First-principles data

GGA-PBEsol run on trigonal AlCuHf2 (space group P3m1, No. 156) finished: volume of the unit cell (4 atoms) = 72.26 Å³, volume per atom = 18.06 Å³
PET-OMAD-S (machine-learned potential) run on triclinic BaSiTe3 (space group P-1, No. 2) finished: volume of the conventional unit cell = 348.8 Å³, number of formula units Z = 2
GGA-PBEsol run on cubic ordered Sc0.75In0.25N (space group Pm-3m, No. 221) finished: conventional cell volume = 92.57 Å³, number of atoms in the cell = 8
r²SCAN+rVV10 run on tetragonal BiPb2Tl (space group P4/mmm, No. 123) finished: cell volume V (4 atoms) = 122.6 Å³, volume per atom = 30.66 Å³
HSE run on tetragonal CuPd2Hf (space group I4/mmm, No. 139) finished: cell volume V = 123.0 Å³, number of formula units Z = 2
GGA-PBE run on trigonal Mg3CdO4 (space group P3m1, No. 156) finished: conventional cell volume = 106.6 Å³, number of formula units Z = 1
GGA-PBEsol run on orthorhombic PtTiSi4 (space group Amm2, No. 38) finished: unit-cell volume (Z = 2) = 168.2 Å³
OFR2 run on tetragonal AgTiSi2 (space group P4/nmm, No. 129) finished: unit cell volume (Z = 2) = 120.7 Å³